Crystal; Symmetry; System; Functional; Remark; Result
V2Mn; I4/mmm; -1.5% biaxial strain in the (110) plane; PET-OMat-S (machine-learned potential); -; lowest optical phonon at the zone centre (negative if imaginary) 222.5 cm⁻¹
rhombohedral ordered GaTe0.5Se0.5; R3m, no. 160; -; SevenNet-l3i5+D3(BJ) (machine-learned potential); -; lowest optical phonon at the zone centre (negative if imaginary) 40.79 cm⁻¹
Zr2S; P63/mmc; -0.75% uniaxial strain along [0001]; PET-OMAD-S (machine-learned potential); -; lowest optical phonon at the zone centre (negative if imaginary) 67.23 cm⁻¹
hexagonal Ru5Ir; P-62m, no. 189; -; PET-MAD-S 1.6 (machine-learned potential); -; lowest optical phonon at the zone centre (negative if imaginary) 150.1 cm⁻¹
tetragonal In4NAs2Sb; I-4, no. 82; -; DFT-LDA; -; lowest optical phonon at the zone centre (negative if imaginary) 49.13 cm⁻¹
Mg2ZrCu; P4/mmm; -; EAM (force field); -; lowest optical phonon at the zone centre (negative if imaginary) 103.8 cm⁻¹
trigonal Ag3PO4; P-3m1, no. 164; +1% uniaxial strain along [11-20]; DFT (PBEsol); -; lowest optical phonon at the zone centre (negative if imaginary) 37.59 cm⁻¹
lithium niobite (LiNbO2); -; -3% uniaxial strain along [11-20], other dimensions held; r2SCAN meta-GGA; -; "lowest optical phonon at the zone centre (negative if imaginary) 73.87 cm⁻¹; mean electronic relative permittivity 8.146; long-wavelength refractive index (mean over directions) 2.854"
trigonal Na2ThAs2; P-3m1, no. 164; -; MACE-MPA-0 (machine-learned potential); -; lowest optical phonon at the zone centre (negative if imaginary) 102.8 cm⁻¹
rhombohedral Au3Sn2Pb; R32, no. 155; -; PET-OMat-S (machine-learned potential); -; lowest optical phonon at the zone centre (negative if imaginary) 30.86 cm⁻¹
rhombohedral ordered AlP0.5Sb0.5; R3m, no. 160; -; PET-OMAD-S+D3(BJ) (machine-learned potential); -; lowest optical phonon at the zone centre (negative if imaginary) 39.51 cm⁻¹
orthorhombic Mg2Cd2S3Te; Cmmm, no. 65; -; DFT (PBEsol); -; lowest optical phonon at the zone centre (negative if imaginary) 45.43 cm⁻¹
MgTaSb; P4/nmm; -; PET-OMAD-S (machine-learned potential); -; lowest optical phonon at the zone centre (negative if imaginary) 85.92 cm⁻¹
cubic Mn3Pb; Fm-3m, no. 225; -; DFT (PBEsol); not the ground state; lowest optical phonon at the zone centre (negative if imaginary) 156.2 cm⁻¹
TiCdGa2; P4/mmm; -; r2SCAN meta-GGA; -; lowest optical phonon at the zone centre (negative if imaginary) 114.2 cm⁻¹
cubic Ni2As; Fm-3m, no. 225; -; HSE12; -; lowest optical phonon at the zone centre (negative if imaginary) 195.3 cm⁻¹